BaSrAlNbO6 (space group F-43m) / DFT-r2SCAN / magnetic moment 0.0 μB/atom
Mn2Au6Ga (space group P42/mnm) / DFT-r2SCAN / magnetic moment 1.0 μB/atom
Fe7Ni (space group P2/m) / HSE12s / magnetic moment 2.6 μB/atom
Gd7RuI12 (space group R-3) / r2SCAN+rVV10 / magnetic moment 0.0 μB/atom
PdNi2Al (space group P4/mmm), uniaxially strained by -1.5% along [001] / rSCAN / magnetic moment 0.2 μB/atom
Y2CoCu3Ga4 (space group P-4m2) / DFT-r2SCAN / magnetic moment 0.0 μB/atom
Nb2CrFe3 (space group P6_3/mmc) / DFT-r2SCAN / magnetic moment 0.1 μB/atom
Cs2InVBr6 (space group Fm-3m) / r2SCAN+U+rVV10 / magnetic moment 0.0 μB/atom
Sc3PbO (space group Pm-3m) / r2SCAN+rVV10 / magnetic moment 0.0 μB/atom
IrVTe4 (space group Cm) / r2SCAN+rVV10 / magnetic moment 0.0 μB/atom
La11Ni4In9 (space group Cmmm) / DFT-r2SCAN / magnetic moment 0.0 μB/atom
CoAgCu5 (space group R3m) / DFT-PBEsol / magnetic moment 0.2 μB/atom
Co(HSeO3)2·2H2O (space group P2_1/c) / r2SCAN+U+rVV10 / magnetic moment 0.2 μB/atom
TiRu2Ni (space group P4/mmm), same cell size and shape as WRu2Ni / rMS-RPBEl / magnetic moment 0.0 μB/atom
GdScO3 (space group Pnma) / rVV10 (remark: in its own antiferromagnetic order) / magnetic moment 0.0 μB/atom
SrCaMg2Ni (space group P4/mmm) / DFT-r2SCAN / magnetic moment 0.1 μB/atom
BaErAuTe3 (space group Cmcm) / r2SCAN+rVV10 (remark: 4f moments left out) / magnetic moment 0.0 μB/atom
Fe8Co2Si (space group C2/m) / DFT-r2SCAN / magnetic moment 2.2 μB/atom
Ag2S3 (space group Fdd2) / r2SCAN+rVV10 / magnetic moment 0.0 μB/atom
lithium zinc germanate (space group Pc) / DFT-r2SCAN / magnetic moment 0.0 μB/atom
Fe3IrSi4 (space group R3) / DFT-r2SCAN / magnetic moment 0.0 μB/atom
Fe2Te (space group P6_3/mcm) / DFT-r2SCAN / magnetic moment 0.0 μB/atom
PtRu11O48 (space group C2) / r2SCAN+rVV10 (remark: the magnetic order is undecided) / magnetic moment 0.0 μB/atom
Y6InSi2 (space group Immm) / DFT-r2SCAN / magnetic moment 0.0 μB/atom